First-principles data

Within r²SCAN+rVV10, Hg3CdS4 (space group Pmn21) is found to have a field gradient Vzz (Cd) of 0.28 ×10²¹ V/m² and a field gradient's asymmetry (Cd) of 0.36.
Within r²SCAN and r²SCAN+rVV10, LiBiO2 (space group Ibam) (remark: has imaginary modes) is found to have an electronic permittivity of 5.00, a refractive index of 2.24, a birefringence of 0.388, a reflectance below the gap of 0.146, an electronic polarisability of 7.64 Å³ per formula unit and a highest polar longitudinal frequency of 742 cm-1.